compound  symmetry  method  shortest Y–N distance [Å]  shortest Ce–N distance [Å]  shortest La–N distance [Å]
Y2CeLaN4  P2/m, no. 10  r2SCAN  2.46  2.52  2.58